Calculated properties

[DFT (r2SCAN)] WFe₃ (Cmcm, No. 63): magnetic moment = 6.05 μB/formula unit